Calculated properties

orthorhombic ZnGaAl4 (Cmcm, orthorhombic) by r2SCAN meta-GGA → distance to the convex hull 90 meV atom⁻¹, atomization energy per atom 3.02 eV/atom, DOS(E_F) 0.35 per eV per atom, unenhanced Sommerfeld coefficient γ 4.98 mJ/(mol K²), crystallographic density D_x 3.98 g/cm³
tetragonal LaPt2P2 (P4/nmm, tetragonal) by r2SCAN meta-GGA → distance to the convex hull 95 meV atom⁻¹, atomization energy per atom 5.55 eV/atom, DOS(E_F) 0.27 per eV per atom, unenhanced Sommerfeld coefficient γ 3.15 mJ/(mol K²), crystallographic density D_x 10.88 g/cm³, SOC-corrected formation energy -1.121 eV/atom
ZrTiC (C2/m) by r2SCAN meta-GGA → distance to the convex hull 49 meV atom⁻¹, atomization energy per atom 6.70 eV/atom, DOS(E_F) 0.64 per eV per atom, unenhanced Sommerfeld coefficient γ 4.56 mJ/(mol K²), crystallographic density D_x 5.49 g/cm³
monoclinic CuAuTe (C2/m, monoclinic) by r2SCAN+rVV10 → distance to the convex hull 95 meV atom⁻¹, atomization energy per atom 3.46 eV/atom, DOS(E_F) 0.18 per eV per atom, unenhanced Sommerfeld coefficient γ 1.26 mJ/(mol K²), crystallographic density D_x 10.03 g/cm³, SOC-corrected formation energy 0.023 eV/atom